Compound & Space group & Theory & Result \\
\hline
NiCu$_{3}$ & R$\bar{3}$m & r2SCAN & ħω_p 6.48 eV; root mean square (RMS) electron velocity on the Fermi surface 6.17 ×10⁵ m/s; ρ$_{0λ}$ product 7.41 ×10⁻¹⁶ Ω m²; lowest free-carrier plasma energy 6.44 eV; highest plasma frequency ω$_{p}$ in any direction 6.56 eV; figure of merit ρλ along the optimal transport axis 6.49 ×10⁻¹⁶ Ω m² \\
Hf$_{4}$IrCu & P4/mmm & r2SCAN & ħω_p 3.45 eV; root mean square (RMS) electron velocity on the Fermi surface 4.30 ×10⁵ m/s; ρ$_{0λ}$ product 18.8 ×10⁻¹⁶ Ω m²; lowest free-carrier plasma energy 2.37 eV; highest plasma frequency ω$_{p}$ in any direction 3.88 eV; figure of merit ρλ along the optimal transport axis 15.1 ×10⁻¹⁶ Ω m² \\
Co$_{6}$NiPt$_{5}$ & Immm & r2SCAN & ħω_p 5.57 eV; root mean square (RMS) electron velocity on the Fermi surface 4.93 ×10⁵ m/s; ρ$_{0λ}$ product 10.2 ×10⁻¹⁶ Ω m²; lowest free-carrier plasma energy 5.45 eV; highest plasma frequency ω$_{p}$ in any direction 5.75 eV; figure of merit ρλ along the optimal transport axis 9.43 ×10⁻¹⁶ Ω m² \\
HfPdIn$_{5}$ & P4/mmm & r2SCAN & ħω_p 4.84 eV; root mean square (RMS) electron velocity on the Fermi surface 7.65 ×10⁵ m/s; ρ$_{0λ}$ product 17.2 ×10⁻¹⁶ Ω m²; lowest free-carrier plasma energy 3.68 eV; highest plasma frequency ω$_{p}$ in any direction 5.33 eV; figure of merit ρλ along the optimal transport axis 14.8 ×10⁻¹⁶ Ω m² \\
BaCaGa$_{2}$Al$_{2}$ & P$\bar{3}$m1 & r2SCAN & ħω_p 2.72 eV; root mean square (RMS) electron velocity on the Fermi surface 3.98 ×10⁵ m/s; ρ$_{0λ}$ product 29.1 ×10⁻¹⁶ Ω m²; lowest free-carrier plasma energy 2.06 eV; highest plasma frequency ω$_{p}$ in any direction 2.99 eV; figure of merit ρλ along the optimal transport axis 25.9 ×10⁻¹⁶ Ω m² \\
TmCoC & P42/mmc & r2SCAN & ħω_p 1.07 eV; root mean square (RMS) electron velocity on the Fermi surface 1.56 ×10⁵ m/s; ρ$_{0λ}$ product 68.9 ×10⁻¹⁶ Ω m²; lowest free-carrier plasma energy 1.02 eV; highest plasma frequency ω$_{p}$ in any direction 1.10 eV; figure of merit ρλ along the optimal transport axis 68.7 ×10⁻¹⁶ Ω m² \\
La$_{2}$Pt$_{4}$Sb$_{3}$As & P$\bar{4}$m2 & r2SCAN & ħω_p 3.77 eV; root mean square (RMS) electron velocity on the Fermi surface 6.54 ×10⁵ m/s; ρ$_{0λ}$ product 24.0 ×10⁻¹⁶ Ω m²; lowest free-carrier plasma energy 2.29 eV; highest plasma frequency ω$_{p}$ in any direction 4.33 eV; figure of merit ρλ along the optimal transport axis 18.4 ×10⁻¹⁶ Ω m² \\
Ca$_{2}$Pt$_{4}$AgGe$_{3}$ & P$\bar{4}$m2 & r2SCAN & ħω_p 4.53 eV; root mean square (RMS) electron velocity on the Fermi surface 5.59 ×10⁵ m/s; ρ$_{0λ}$ product 14.0 ×10⁻¹⁶ Ω m²; lowest free-carrier plasma energy 3.67 eV; highest plasma frequency ω$_{p}$ in any direction 4.91 eV; figure of merit ρλ along the optimal transport axis 11.2 ×10⁻¹⁶ Ω m² \\
Nb$_{6}$WPt & I4/mmm & r2SCAN & ħω_p 4.88 eV; root mean square (RMS) electron velocity on the Fermi surface 4.68 ×10⁵ m/s; ρ$_{0λ}$ product 11.3 ×10⁻¹⁶ Ω m²; lowest free-carrier plasma energy 4.25 eV; highest plasma frequency ω$_{p}$ in any direction 5.17 eV; figure of merit ρλ along the optimal transport axis 10.1 ×10⁻¹⁶ Ω m² \\
Sr$_{2}$PtCu & P2$_{1}$/m & r2SCAN & ħω_p 3.28 eV; root mean square (RMS) electron velocity on the Fermi surface 5.58 ×10⁵ m/s; ρ$_{0λ}$ product 27.5 ×10⁻¹⁶ Ω m²; lowest free-carrier plasma energy 2.52 eV; highest plasma frequency ω$_{p}$ in any direction 4.26 eV; figure of merit ρλ along the optimal transport axis 17.5 ×10⁻¹⁶ Ω m² \\
La$_{12}$Co$_{6}$Ga & Im$\bar{3}$ & r2SCAN & ħω_p 1.78 eV; root mean square (RMS) electron velocity on the Fermi surface 2.00 ×10⁵ m/s; ρ$_{0λ}$ product 34.5 ×10⁻¹⁶ Ω m²; degree of spin polarization of the current 6 % \\
Hf2MoNi & Fm-3m & r2SCAN & ħω_p 3.62 eV; root mean square (RMS) electron velocity on the Fermi surface 4.27 ×10⁵ m/s; ρ$_{0λ}$ product 16.9 ×10⁻¹⁶ Ω m² \\
Sc4AuC2 & Cmcm & r2SCAN & ħω_p 1.75 eV; root mean square (RMS) electron velocity on the Fermi surface 1.88 ×10⁵ m/s; ρ$_{0λ}$ product 35.0 ×10⁻¹⁶ Ω m²; lowest free-carrier plasma energy 1.08 eV; highest plasma frequency ω$_{p}$ in any direction 2.50 eV; figure of merit ρλ along the optimal transport axis 20.8 ×10⁻¹⁶ Ω m² \\
TiF & R$\bar{3}$m & r2SCAN+U+rVV10 & ħω_p 0.44 eV; root mean square (RMS) electron velocity on the Fermi surface 0.86 ×10⁵ m/s; ρ$_{0λ}$ product 236 ×10⁻¹⁶ Ω m²; lowest free-carrier plasma energy 0.02 eV; highest plasma frequency ω$_{p}$ in any direction 0.54 eV; figure of merit ρλ along the optimal transport axis 157 ×10⁻¹⁶ Ω m² \\
Y$_{2}$CTe & R$\bar{3}$m & r2SCAN & ħω_p 1.47 eV; root mean square (RMS) electron velocity on the Fermi surface 4.80 ×10⁵ m/s; ρ$_{0λ}$ product 112 ×10⁻¹⁶ Ω m²; lowest free-carrier plasma energy 1.18 eV; highest plasma frequency ω$_{p}$ in any direction 1.60 eV; figure of merit ρλ along the optimal transport axis 97.7 ×10⁻¹⁶ Ω m² \\
Ba$_{3}$Ga$_{2}$Si$_{3}$ & Cmcm & r2SCAN & ħω_p 2.39 eV; root mean square (RMS) electron velocity on the Fermi surface 3.57 ×10⁵ m/s; ρ$_{0λ}$ product 33.1 ×10⁻¹⁶ Ω m²; lowest free-carrier plasma energy 1.88 eV; highest plasma frequency ω$_{p}$ in any direction 3.05 eV; figure of merit ρλ along the optimal transport axis 21.0 ×10⁻¹⁶ Ω m² \\
Y$_{4}$InSnO & Cmcm & r2SCAN & ħω_p 1.69 eV; root mean square (RMS) electron velocity on the Fermi surface 2.03 ×10⁵ m/s; ρ$_{0λ}$ product 38.5 ×10⁻¹⁶ Ω m²; lowest free-carrier plasma energy 1.54 eV; highest plasma frequency ω$_{p}$ in any direction 1.92 eV; figure of merit ρλ along the optimal transport axis 31.1 ×10⁻¹⁶ Ω m² \\
CaLa & Pmmn & r2SCAN & ħω_p 1.47 eV; root mean square (RMS) electron velocity on the Fermi surface 2.05 ×10⁵ m/s; ρ$_{0λ}$ product 52.2 ×10⁻¹⁶ Ω m²; lowest free-carrier plasma energy 1.31 eV; highest plasma frequency ω$_{p}$ in any direction 1.71 eV; figure of merit ρλ along the optimal transport axis 41.3 ×10⁻¹⁶ Ω m² \\
Nb4Sn2CN & P-3m1 & r2SCAN & ħω_p 5.25 eV; root mean square (RMS) electron velocity on the Fermi surface 6.39 ×10⁵ m/s; ρ$_{0λ}$ product 12.3 ×10⁻¹⁶ Ω m²; lowest free-carrier plasma energy 3.92 eV; highest plasma frequency ω$_{p}$ in any direction 5.80 eV; figure of merit ρλ along the optimal transport axis 9.88 ×10⁻¹⁶ Ω m² \\
La3IrNSe & P21/m & r2SCAN+rVV10 & ħω_p 2.16 eV; root mean square (RMS) electron velocity on the Fermi surface 3.23 ×10⁵ m/s; ρ$_{0λ}$ product 36.9 ×10⁻¹⁶ Ω m²; lowest free-carrier plasma energy 1.76 eV; highest plasma frequency ω$_{p}$ in any direction 2.38 eV; figure of merit ρλ along the optimal transport axis 29.9 ×10⁻¹⁶ Ω m² \\
Zr$_{2}$Rh$_{2}$Ag & P4/mbm & r2SCAN & ħω_p 3.54 eV; root mean square (RMS) electron velocity on the Fermi surface 3.85 ×10⁵ m/s; ρ$_{0λ}$ product 16.3 ×10⁻¹⁶ Ω m²; lowest free-carrier plasma energy 2.70 eV; highest plasma frequency ω$_{p}$ in any direction 3.89 eV; figure of merit ρλ along the optimal transport axis 14.0 ×10⁻¹⁶ Ω m² \\
Y$_{3}$Au$_{4}$Si$_{4}$ & Immm & r2SCAN & ħω_p 2.81 eV; root mean square (RMS) electron velocity on the Fermi surface 5.43 ×10⁵ m/s; ρ$_{0λ}$ product 37.8 ×10⁻¹⁶ Ω m²; lowest free-carrier plasma energy 2.06 eV; highest plasma frequency ω$_{p}$ in any direction 3.89 eV; figure of merit ρλ along the optimal transport axis 22.0 ×10⁻¹⁶ Ω m² \\
CaPt$_{2}$Zn$_{4}$ & P4$_{2}$/mnm & r2SCAN & ħω_p 5.88 eV; root mean square (RMS) electron velocity on the Fermi surface 9.04 ×10⁵ m/s; ρ$_{0λ}$ product 13.4 ×10⁻¹⁶ Ω m²; lowest free-carrier plasma energy 5.30 eV; highest plasma frequency ω$_{p}$ in any direction 6.90 eV; figure of merit ρλ along the optimal transport axis 9.73 ×10⁻¹⁶ Ω m² \\
UPdSb$_{2}$ & P4/nmm & r2SCAN & ħω_p 2.78 eV; root mean square (RMS) electron velocity on the Fermi surface 3.56 ×10⁵ m/s; ρ$_{0λ}$ product 24.3 ×10⁻¹⁶ Ω m²; lowest free-carrier plasma energy 1.84 eV; highest plasma frequency ω$_{p}$ in any direction 3.14 eV; figure of merit ρλ along the optimal transport axis 19.8 ×10⁻¹⁶ Ω m² \\